With r2SCAN+rVV10, we obtain for CsNaTcBr$_{6}$ [P$\bar{3}$1c] an energy above hull of 77 meV/atom, a cohesive energy of 3.10 eV/atom and a density of 3.57 g/cm³. Calculations on holes in Ge$_{3}$Si$_{13}$ [P1] with HSE06 + SOC yield a highest power factor over relaxation time (with a coefficient of at least 100 microvolt per K, 300 K) of 11 ×10¹⁰ W/(m K² s). With rVV10, we obtain for ZrNbSe$_{2}$Te$_{2}$ [P3m1] a formation energy of -0.79 eV/atom. Calculations on TiTa$_{3}$Nb$_{3}$ [P2$_{1}$/m] with r²SCAN yield a field gradient Vzz (Ti) of 0.81 ×10²¹ V/m², a field gradient's asymmetry (Ti) of 0.84, a quadrupole coupling size (Ti) of 4.86 MHz and a highest NQR line (Ti) of 0.963 MHz. With r²SCAN, we obtain for migration of the Cl interstitial in ZrSiO$_{4}$ (zirconium silicate) [I4$_{1}$/amd] (zircon-type, charge state +1) a migration barrier (along [0 0 1]) of 0.32 eV and a upper bound on the migration barrier (in all three dimensions) of 0.80 eV. Calculations on Cs3RhCl6 [C2/m] with r2SCAN+rVV10 yield an energy above hull of 37 meV/atom, a cohesive energy of 3.40 eV/atom and a density of 3.62 g/cm³. Calculations on Zn$_{3}$TiRh$_{4}$ [P4/mmm] (same cell size and shape as Al$_{3}$TiRh$_{4}$) with LDA yield a density of states within about 0.2 eV of the Fermi level of 0.373 states/eV per atom. Calculations on Pd$_{7}$AgGe$_{2}$ [I4/mmm] with r²SCAN yield a resistivity times mean free path along worst axis of 17.2 ×10⁻¹⁶ Ω m². Calculations on Sm$_{3}$NiAlS$_{7}$ [P6$_{3}$] (at a temperature of 600 K) with r²SCAN yield a median free path (heat carriers) of 18 nm, a median speed (heat carriers) of 2.3 km/s and a median lifetime (heat carriers) of 6.5 ps. With r²SCAN, we obtain for the (10-10) surface of CoAl6Si2 [P-62m] (no spin) a surface energy of 0.92 J/m2. With GGA-PBEsol, we obtain for Cu$_{4}$Sn$_{3}$Pb$_{5}$ [P$\bar{4}$3m] a volume of 23.5 Å³/atom. Calculations on open-framework Si (Si24) [Cmcm] (-1% biaxial strain in the (010) plane) with GGA-PBEsol yield a lowest optical phonon at the zone centre (negative if imaginary) of 51.19 cm⁻¹.